DFT results

Cu₂Ba₂SeSF₂ in P4mm | r2SCAN meta-GGA (remark: signs depend on the cell's orientation) | second-order NLO tensor element d33 0.30 pm/V | second-order NLO tensor element d31 0.23 pm/V
Bi2OSe2 in Ibam | r2SCAN meta-GGA (remark: has imaginary modes) | ion-clamped dielectric constant 13.6 | index of refraction 3.69 | birefringence magnitude 0.633 | normal-incidence reflectance below the band gap 0.329 | αel 23.4 Å³ per formula unit | highest LO frequency of the IR-active modes 447 cm⁻¹
C14 Mn₂Ti, double counting: fixed, bands: pbesol, kelvin: 600 | PBEsol+DMFT at 600 K with a fixed double counting | share of the density of states projected onto magnetic ions at the poorer gap edge in dynamical mean-field theory (0 if there is no gap or a wide band sets it) 0.00 % | DMFT lasting moment m averaged over the Mn sites 0.94 μ_B
GaInAg₂Se₄ in I4̄ | r2SCAN+rVV10 | hull distance 1 meV/atom | cohesion energy 3.36 eV/atom | ρ_calc 5.71 g/cc
W₂Se in C2/m | OFR2 | DOS near EF (about ±0.4 eV) 0.591 states/eV per atom
rubidium zirconium phosphate in R3̄c | r2SCAN meta-GGA | maximum phonon frequency 1220 cm⁻¹ | centroid of the phonon DOS 470 cm⁻¹ | Debye characteristic temperature from the first moment of the phonon spectrum 901 K | widest phononic band gap 352 cm⁻¹ | vibrational energy at 0 K 87.3 meV/atom | specific heat cv at 298 K 0.543 J/(g K)
PaBC in Cmcm | r2SCAN meta-GGA | net magnetic moment μ 0.00 μ_B/atom
Ga₂Ag₃P₃ in P3 | r2SCAN+rVV10 | ρ_calc 6.03 g/cc | E_hull (compound itself excluded from the hull) 72 meV/atom | cohesion energy 3.47 eV/atom | electronic DOS g(EF) 0.13 per eV per atom
CaBa₂B₆O₁₂ in R3̄c, 300 K | r2SCAN meta-GGA | cubic anharmonic force as a percentage of the harmonic force at classical thermal displacements 13
melt-quenched amorphous C₆₄Si₃₆ (density 2.043 g/cm³) | r2SCAN+rVV10 (remark: a learned potential made the glass; this method failed its lab check; its conductivities tend to be low) | κAF(300 K) 0.861 W/m·K | thermal diffusivity (300 K) 0.537 mm²/s
SnGaAsO₆ in P3̄1c | HSE06 hybrid DFT | calculated min. direct gap 3.17 eV | calculated Eg^SOC 3.13 eV | calculated direct band gap with SOC 3.17 eV
La2CuAuAl6 in P4mm, (001) surface, ending in Cu over 2 Al | r2SCAN meta-GGA | work function Φ 4.50 eV
Al₂ZnGeN₄ in I4̄2m | r2SCAN, on the structure from HSE06 | electronic contribution to the dielectric constant (r2SCAN) 4.85
MnBi₂F₁₂ in P1 | HSE06 hybrid DFT | calculated min. direct gap 2.98 eV | calculated Eg^SOC 2.92 eV
Pb2Cd6Se7S in Cm, on the lattice of Pb2Sn6Se7S | r2SCANh | calculated band gap Eg 1.46 eV
Al₃Pd₂Y₂ in C2/m | r2SCAN meta-GGA | ρλ along the worst axis 28.1 ×10⁻¹⁶ Ω m²
PdIr₂Si₂ in P4/mbm, (100) slab, thickness t = 10.5 Å | r2SCAN+SOC | calculated band gap Eg 0.00 eV
Sn₃AsTeS in P2₁/m | r2SCAN+rVV10 (remark: metallic, and in good metals electrons carry most of the heat) | B/G 2.44 | compressional wave velocity 2.99 km/s | shear sound velocity 1.54 km/s | Debye sound velocity vD 1.72 km/s | TD 164 K | κ_min 0.34 W/m·K
Zn₄HgMg₃S₈ in P3m1 | DFT (PBEsol) | hole effective mass mh* harmonically averaged over directions 0.542 mₑ | G_VRH 22.77 GPa | isotropic Young's modulus in the Voigt–Reuss–Hill (VRH) scheme 61.30 GPa | C11 97.65 GPa | C12 51.98 GPa
cubic KCl(100) on cubic SnF₃(100) | r2SCAN+rVV10 | work of interfacial separation 0.259 J/m2 | minimum distance across the interface d_min 2.54 Å | interfacial dipole shift -1.08 eV
CrRbF₆ in R3̄ | r2SCAN+U | formation energy from the elements -2.62 eV/atom
chalcopyrite silver aluminum telluride, (101) slab, terminated by Te over Al, from the bulk band edges | HSE06 hybrid DFT | surface ionization energy 5.70 eV
Ti₄GeC₃ MAX phase | r2SCAN meta-GGA | average volume per atom 11.7 Å³/atom
rhombohedral BiFeO3 in R3c | r2SCAN, with HSE06's ε∞ | highest phonon frequency at Γ with the non-analytical term correction 630 cm⁻¹
AlSrGe in P6̄m2 | r2SCAN, from the Fermi surface | average plasma frequency 4.07 eV
LiUNbO6 in P21/c | r2SCAN meta-GGA | principal component of the electric field gradient at the niobium site 8.26 ×10²¹ V/m² | niobium electric field gradient (EFG) asymmetry parameter 0.79 | magnitude of the Nb quadrupole coupling constant 63.9 MHz | highest NQR transition frequency for Nb 10.1 MHz
alpha-iron tetraphosphide in P2₁/c | r2SCAN meta-GGA (remark: without LO-TO splitting) | top zone-centre optical mode 521 cm⁻¹
a-Zr₅₄Ti₂₄Ni₂₂ | r2SCAN meta-GGA (remark: a learned potential made the glass; this method failed its lab check) | thermal conductivity κ at 100 K 1.97 W/m·K | thermal conductivity κ at 150 K 2.78 W/m·K | thermal conductivity κ at 200 K 3.55 W/m·K | thermal conductivity κ at 250 K 4.31 W/m·K | thermal conductivity κ at 400 K 6.64 W/m·K | thermal conductivity κ at 500 K 8.22 W/m·K
AuTa2F12 in P-1 | r2SCAN+rVV10 and HSE06 | ion-clamped dielectric constant 2.36 | lattice contribution to the static dielectric constant 3.22 | index of refraction 1.54 | birefringence magnitude 0.074 | normal-incidence reflectance below the band gap 0.045 | αel 15.8 Å³ per formula unit
RuZr₃ in Immm | DFT (PBEsol) | formation energy from the elements -0.30 eV/atom
Al₄IrRhLa₂ in Amm2 | r2SCAN meta-GGA | calculated band gap Eg 0.00 eV
trigonal Li₂ZrF₆(101̄0) on ferroelectric orthorhombic HfO₂(110) | r2SCAN+rVV10 | work of interfacial separation 1.20 J/m2 | minimum distance across the interface d_min 1.86 Å | interfacial dipole shift -0.573 eV